Computed values

When Fe2B3 (space group #63) is calculated with r2SCAN, the conventional cell volume (Z = 4) is 156.6 Å³.
We ran LDA+SOC on ordered W0.5Mo0.5Se2 (space group #187) and found that its conventional cell volume is 116.8 Å³, its number of atoms in the cell is 6 and its volume per atom is 19.47 Å³.
When ScAlN2 (space group #123) is calculated with PET-OMAD-S+D3(BJ) (machine-learned potential), the conventional cell volume is 38.68 Å³ and the number of formula units Z is 1.
When KSr4P2I3 (space group #164) is calculated with r2SCAN, the conventional cell volume (10 atoms) is 363.2 Å³ and the volume per atom is 36.32 Å³.
When TiMn2Al5 (space group I4/mmm) is calculated with r2SCAN, the conventional cell volume (16 atoms) is 232.5 Å³.
We ran PBEsol on Nb5MoC3N3 (space group #156) and found that its conventional cell volume is 126.4 Å³ and its number of formula units Z is 1.
When RhSi2 (space group #225) is calculated with LDA, the conventional cell volume is 175.7 Å³, the number of formula units Z is 4 and the volume per atom is 14.64 Å³.
When CrB-type NbB is calculated with r2SCAN, the conventional cell volume is 91.34 Å³ and the number of atoms in the cell is 8.
We ran PBE+D3(BJ) on Ta3WS8 (space group #44) and found that its conventional cell volume (24 atoms) is 434.6 Å³.
When BiSbScFeO6 (space group R3) is calculated with LDA, the conventional cell volume (hexagonal axes, 30 atoms) is 379.9 Å³.
We ran PBEsol on Zr3SiSe (space group #63) and found that its conventional cell volume (Z = 4) is 402.8 Å³ and its volume per atom is 20.14 Å³.
We ran r2SCAN on Ta2Fe3Si (space group P63/mmc) and found that its conventional cell volume (12 atoms) is 158.0 Å³.
When BaLaPt2Si6 (space group #38) is calculated with r2SCAN, the conventional cell volume is 380.0 Å³ and the number of formula units Z is 2.
We ran r2SCAN on Pd8Al (space group I4/mmm) and found that its conventional cell volume is 265.7 Å³, its number of atoms in the cell is 18 and its volume per atom is 14.76 Å³.
We ran PBE on ordered CoAl0.75Ga0.25 (space group #229) and found that its conventional cell volume is 186.9 Å³ and its number of atoms in the cell is 16.
When MnFeZnN (space group R3m) is calculated with r2SCAN, the conventional cell volume (hexagonal axes, Z = 3) is 137.9 Å³.